Simulation summary

- YGeSbTe4 (I-4m2, No. 119): PBE calculated electronic band gap 0.0 eV
- AlGa2P3 (P3m1, No. 156): PBE calculated electronic band gap 1.5 eV
- CsLiWS4 (I-4): r2SCAN+rVV10 calculated electronic band gap 2.2 eV
- PdAg2Cl6 (P312, No. 149): HSE06 calculated electronic band gap 0.8 eV
- SnBi2CaI4 (P-3m1, No. 164): r2SCAN+rVV10 calculated electronic band gap 0.5 eV
- ScTeI (Pmmn, No. 59): DD-r2SCANH with spin-orbit coupling calculated electronic band gap 1.3 eV
- Pd2CsBr5 (C2/c, No. 15): HSE06 calculated electronic band gap 1.6 eV
- Ni2CaSi2 (I4/mmm, No. 139): LDA calculated electronic band gap 0.0 eV